DFT results

| formula | space group | method | remark | highest zone-center phonon [cm⁻¹] |
|---|---|---|---|---|
| FeThAsN | No. 129 | r2SCAN meta-GGA | without LO-TO splitting | 562 |
| AlScCa₂S₅ | No. 36 | r2SCAN meta-GGA | without LO-TO splitting | 534 |
| X2-Sc₂SiO₅ | No. 15 | r²SCAN0 | without LO-TO splitting | 1051 |
| ordered ZnSe₀.₅Te₀.₅ | No. 156 | r2SCAN meta-GGA | without LO-TO splitting | 231 |